1. Er<sub>2</sub>Zr<sub>3</sub>Sn<sub>4</sub> (space group P2<sub>1</sub>/c): r²SCAN (remark: 4f moments left out) net magnetic moment 0.00 μB/formula unit
2. Eu3AsCl3 (space group Pm-3m): r2SCAN+rVV10 net magnetic moment 21.0 μB/formula unit
3. LaRu<sub>2</sub>Si (space group Cmcm): r²SCAN net magnetic moment 0.00 μB/formula unit
4. wurtzite-stannite Cu<sub>2</sub>MnGeS<sub>4</sub>: r²SCAN net magnetic moment 0.00 μB/formula unit